First-principles data

According to DFT-r2SCAN, SrRu2P2 in I4/mmm has a cell volume V of 183.8 Å³, a number of atoms in the cell of 10 and a volume per atom of 18.38 Å³.
According to DFT-PBEsol, Mg10GaAs in Amm2 has a cell volume V (Z = 2) of 507.0 Å³.
At the r²SCAN+D3(BJ)-ATM level, Ag2In2Se3Te in C2 shows a cell volume V (16 atoms) of 465.6 Å³.
At the MACE-MPA-0 (machine-learned potential) level, Mg3Co5O8 in P3m1 (remark: not the ground state) shows a cell volume V (16 atoms) of 197.1 Å³ and a volume per atom of 12.32 Å³.
At the PET-MAD-S 1.6 (machine-learned potential) level, Hg2MgZnSe4 in Ama2 shows a cell volume V (32 atoms) of 863.4 Å³ and a volume per atom of 26.98 Å³.
At the PET-OMat-S (machine-learned potential) level, Au2Zn2In in I4/mmm shows a cell volume V of 191.7 Å³ and a number of formula units Z of 2.
According to DFT-PBEsol, SrSF6 in C2 has a cell volume V of 236.0 Å³, a number of formula units Z of 2 and a volume per atom of 14.75 Å³.
According to DFT-PBEsol, TiSiC2 in Pmc21 (remark: doubtful: it relaxed to a cell whose proportions differ from the given one's by over 8%) has a cell volume V of 88.31 Å³ and a number of atoms in the cell of 8.
According to r²SCAN+D4, Bi2Ge2TeSe2S2 in P-3m1 has a cell volume V (9 atoms) of 233.8 Å³.
At the rVV10 level, Mo4ReS9Te in Cm shows a cell volume V of 583.2 Å³ and a number of atoms in the cell of 30.
At the DFT-PBEsol level, HfVP in I4/mmm shows a cell volume V (Z = 4) of 176.2 Å³ and a volume per atom of 14.68 Å³.
At the DFT (LDA) level, TaPtS4 in P2/m shows a cell volume V of 110.4 Å³ and a number of formula units Z of 1.
At the PET-MAD-S 1.6 (machine-learned potential) level, Ag6ZnSn in Pmm2 shows a cell volume V of 141.5 Å³, a number of atoms in the cell of 8 and a volume per atom of 17.69 Å³.
According to SCAN+rVV10, MgLu3O in Pm-3m has a cell volume V (Z = 1) of 99.36 Å³.
According to r²SCAN+U, Hg4Fe2In3Cr3O16 in R-3m has a cell volume V (hexagonal axes) of 1074 Å³, a number of atoms in the cell of 84 and a volume per atom of 12.78 Å³.
At the DFT (LDA) level, PbSn4S5 in I4/mmm shows a cell volume V of 467.8 Å³, a number of formula units Z of 2 and a volume per atom of 23.39 Å³.
According to DFT-r2SCAN, Rb2U3PuO12 in R-3m has a cell volume V (hexagonal axes) of 1063 Å³ and a number of atoms in the cell of 54.
At the DFT-r2SCAN level, NaInO2 in R-3m shows a cell volume V (hexagonal axes) of 148.4 Å³ and a number of atoms in the cell of 12.
At the DFT-r2SCAN level, AuInSn in P42/mmc shows a cell volume V (Z = 2) of 146.5 Å³ and a volume per atom of 24.41 Å³.
At the MACE-MPA-0 (machine-learned potential) level, antiperovskite Mn3ZnN in Pm-3m shows a cell volume V of 55.59 Å³ and a number of atoms in the cell of 5.
According to DFT-r2SCAN, CsK2BiF6 in R3 has a cell volume V (hexagonal axes, 30 atoms) of 651.2 Å³.
According to DFT-PBE, scheelite-type YVO4 has a cell volume V (Z = 4) of 290.0 Å³ and a volume per atom of 12.09 Å³.
At the r²SCAN+SOC level, Ag2In3Al3 in R32 shows a cell volume V (hexagonal axes) of 483.4 Å³ and a number of atoms in the cell of 24.
At the DFT-r2SCAN level, NaBiSnS4 in P4122 shows a cell volume V of 724.4 Å³ and a number of formula units Z of 4.
According to RPBE, CaAl4O7 in C2/c has a cell volume V (Z = 4) of 630.7 Å³.
According to r²SCAN+rVV10, NiPt2Se6 in C2/m has a cell volume V (Z = 2) of 389.9 Å³.
According to DFT-r2SCAN, VAl in Cmmm has a cell volume V of 56.10 Å³ and a number of formula units Z of 2.
At the DFT-HSE06 level, InGaP2 in Pmc21 shows a cell volume V (8 atoms) of 182.9 Å³.
At the DFT-r2SCAN level, TiNbO4 in I-4m2 shows a cell volume V (12 atoms) of 148.8 Å³.
At the DFT-r2SCAN level, Tb4MgIr in F-43m shows a cell volume V (Z = 16) of 2593 Å³.
According to revPBE, In2O in Pn-3m has a cell volume V of 140.4 Å³ and a number of atoms in the cell of 6.
At the r²SCAN+SOC level, BaNbP2 in R-3m shows a cell volume V (hexagonal axes, Z = 3) of 271.0 Å³ and a volume per atom of 22.59 Å³.